Computed values

Within HSE06+D3, CS₂ in Pbcn is found to have a longest distance from C to its first shell of neighbours of 1.542 Å.